1. BiSb7Te12 (space group C2/m, #12), n-type carriers: r²SCAN + spin-orbit coupling (remark: The undoped crystal's own electrons and holes change the coefficient by 10 μV/K or more up to 10¹⁸ per cm³ at 300 K, up to 10¹⁹ at 600 K and up to 10²⁰ at 900 K, and the second set's often at heavier doping and lower temperature too. Those values, of which some even have their sign reversed, hang on the gap, and on giving electrons and holes the same relaxation time. r2SCAN usually makes a gap too narrow. In the DFT code and without spin-orbit coupling, HSE06 gives these bands a gap of 0.48 eV) thermoelectric power at 300 K and a carrier density of 1e+18 cm⁻³ -162 μV K⁻¹, thermoelectric power at 300 K and a carrier density of 1e+19 cm⁻³ -176 μV K⁻¹, thermoelectric power at 300 K and a carrier density of 1e+20 cm⁻³ -61 μV K⁻¹, thermoelectric power at 300 K and a carrier density of 1e+21 cm⁻³ -18 μV K⁻¹
2. SnV(PO4)2 (space group P21/m, #11): HSE06 computed band gap Eg 1.4 eV
3. CrIr (space group Pmma, #51), (100)-oriented surface, 10.4 Å film: r²SCAN computed band gap Eg 0.0 eV
4. ZrSn2S5Se (space group P3m1, #156), -0.8% biaxial strain in the (0001) plane: rVV10 strain-induced change in total energy 1.332 meV atom⁻¹, half-trace of the in-plane stress tensor (compression negative) -1.125 GPa
5. SrYCuTe3 (space group Cmcm, #63): r²SCAN+rVV10 mean atomic volume 29 Å3/atom
6. BaLa2PdO5 (space group P4/mbm, #127), at 300 K: r²SCAN κL,a 2.6 W/m-K, κph ∥ b 2.6 W/m-K, κL along c 2.6 W/m-K
7. MoFe4Cu (space group F-43m, #216): r²SCAN Vzz(Mo) 0.00 ×10²¹ V/m², Vzz(Fe) -8.55 ×10²¹ V/m², EFG asymmetry parameter η at the Fe site 0.00, Vzz(Cu) 0.00 ×10²¹ V/m²
8. RbMo3Se3 (space group P63/m, #176): r²SCAN + spin-orbit coupling (remark: The undoped crystal's own electrons and holes change the coefficient by 10 μV/K or more up to 10²⁰ per cm³ at 300 K, up to 10²⁰ at 600 K and up to 10²⁰ at 900 K, and the second set's often at heavier doping and lower temperature too. Those values, of which some even have their sign reversed, hang on the gap, and on giving electrons and holes the same relaxation time. r2SCAN can close a real gap. HSE06 gives these bands no gap) intrinsic Saa(300 K) 12 μV K⁻¹, intrinsic Saa(600 K) -170 μV K⁻¹, intrinsic Saa(900 K) -242 μV K⁻¹, Seebeck tensor component Scc at 300 K without doping -1 μV K⁻¹, Seebeck tensor component Scc at 600 K without doping -2 μV K⁻¹, Seebeck tensor component Scc at 900 K without doping -7 μV K⁻¹
9. ordered AgCd0.5Zn1.5GaS4 (space group P1, #1), Nd_Cd center: r²SCAN with HSE06 band edges (remark: 4f levels left out) (0/+) donor level above the valence band 2.63 eV, (0/+) donor level below the conduction band 0.04 eV
10. scheelite-type yttrium chromate(V): GW (G0W0 from HSE06) computed min. direct gap 2.76 eV, QP weight at the VBM 0.75, Z_CBM 0.76
11. CsPF4 (space group C2, #5): HSE06 formation energy per atom -2.6 eV/atom
12. IrPd7 (space group Fm-3m): r²SCAN ρ(300 K) 16 μΩ·cm